When Na$_3$Mg$_2$Al$_2$F$_{13}$ (Cm) is calculated with r2SCAN, the cell volume V is 500.8 Å³ and the number of formula units Z is 2.

We ran r²SCAN+U on Cu$_8$GeSi$_3$O$_{16}$ (P$\bar{4}$m2) and found that its cell volume is 289.0 Å³ and its number of atoms in the cell is 28.

We ran r2SCAN on PtZnAg$_2$ (P$\bar{6}$m2) and found that its unit-cell volume is 63.07 Å³ and its number of atoms in the cell is 4.

When TiMoN$_2$ (P$\bar{6}$m2) is calculated with r2SCAN, the conventional cell volume is 38.84 Å³ and the number of atoms in the cell is 4.

We ran HISS on NbCoPb (F$\bar{4}$3m) and found that its cell volume V (12 atoms) is 210.7 Å³.

When Co$_2$NiAg (P3m1) is calculated with PBEsol, the cell volume (Z = 2) is 96.70 Å³.

When Cs$_2$Hg$_2$Sb$_2$Se$_3$S$_3$ (Cm) is calculated with PET-OMat-S (machine-learned potential), the unit-cell volume is 788.9 Å³ and the number of atoms in the cell is 24.

We ran r2SCAN on B2 NiTi (Pm$\bar{3}$m) and found that its volume of the unit cell (2 atoms) is 26.69 Å³.

When KAgZn3S2O2 (Cm) is calculated with PBEsol, the unit cell volume (18 atoms) is 297.8 Å³ and the volume per atom is 16.55 Å³.

We ran PBEsol on PbCd$_3$Se$_2$S$_2$ (Cm) and found that its unit cell volume (Z = 2) is 432.4 Å³ and its volume per atom is 27.03 Å³.

We ran r²SCAN+rVV10 on Ge$_2$TeS$_6$ (C2/m) and found that its cell volume V is 387.2 Å³ and its number of formula units Z is 2.

We ran LDA on LaAgSeS (P3m1) and found that its unit cell volume is 305.2 Å³, its number of atoms in the cell is 12 and its volume per atom is 25.44 Å³.

When Ag$_3$SbO$_4$ (P4$_1$22) is calculated with r2SCAN, the volume of the conventional unit cell is 446.4 Å³ and the number of atoms in the cell is 32.

When Al2WO5 (P21/c) is calculated with HSE06, the unit cell volume is 602.9 Å³ and the number of atoms in the cell is 64.

When ThCu$_5$Sb$_3$ (P2$_1$/m) is calculated with r²SCAN+rVV10, the unit cell volume is 675.4 Å³ and the number of atoms in the cell is 36.

When Au$_3$O$_4$ (P2$_1$/c) is calculated with SevenNet-l3i5 (machine-learned potential), the cell volume V (14 atoms) is 206.1 Å³.